Calculated properties

With r2SCAN meta-GGA, we obtain for monoclinic LiYO2 a unit cell volume (Z = 4) of 207.5 Å³ and a volume per atom of 12.97 Å³.

With GGA-PBEsol, we obtain for Ti3MoSi2 in Fmm2 a unit cell volume of 354.6 Å³ and a number of atoms in the cell of 24.